{"formula": "PbO2", "sg": "#141", "xc": "DFT (r2SCAN)", "field gradient Vzz (Pb) [×10²¹ V/m²]": -10.6, "field gradient's asymmetry (Pb)": 0.00, "field gradient Vzz (O) [×10²¹ V/m²]": -12.6, "field gradient's asymmetry (O)": 0.25, "quadrupole coupling size (O) [MHz]": 7.80, "highest NQR line (O) [MHz]": 2.31}
{"formula": "Ge3Te2Se", "sg": "#59", "xc": "r2SCAN+rVV10", "remark": "has imaginary modes", "most imaginary phonon frequency [cm-1]": -98, "highest phonon frequency [cm-1]": 201, "highest longitudinal phonon frequency at gamma [cm-1]": 179}
{"formula": "KBaBi", "sg": "#216", "xc": "DFT (r2SCAN)", "magnetic moment [μB per atom]": 0.00}
{"formula": "wurtzite ZnO", "sg": "P63mc", "case": "Cu on Zn's site next to interstitial H", "xc": "hybrid DFT (HSE06)", "net spin moment (charge +1) [μB]": 1, "net spin moment (charge 0) [μB]": 0}
{"formula": "HgCd2O3", "sg": "#44", "xc": "DFT (r2SCAN)", "interband ε2 (3 eV)": 2.2, "interband ε2 (5 eV)": 1.8}
{"formula": "TaNb3Ni2", "sg": "#38", "case": "(100) biaxial strain, ε = -2.4%", "xc": "DFT (r2SCAN)", "density of states within about 0.2 eV of the Fermi level [states/eV per atom]": 0.807, "energy relative to the unstrained cell [meV/atom]": 8.359, "mean in-plane stress, positive in tension [GPa]": -3.113}
{"formula": "Ta2Ni2Sn", "sg": "#65", "xc": "HISS", "density of states within about 0.2 eV of the Fermi level [states/eV per atom]": 0.465, "shear modulus (Hill average) [GPa]": 78.07, "Young's modulus (Hill average) [GPa]": 206.9, "Poisson's ratio (Hill average)": 0.325, "longitudinal speed of sound in a polycrystal [km/s]": 4.803, "transverse speed of sound in a polycrystal [km/s]": 2.446}
{"formula": "ScVCr2O6", "sg": "#146", "case": "Zn atom occupying a Cr lattice site (site 1 of 2), 1 of 8 replaced", "xc": "DFT-PBEsol", "remark": "doubtful", "substitution energy [eV]": 0.92}